r²SCAN gives Sr3ZnNb2O9 (P-3m1) a unit cell volume (Z = 1) of 194.1 Å³.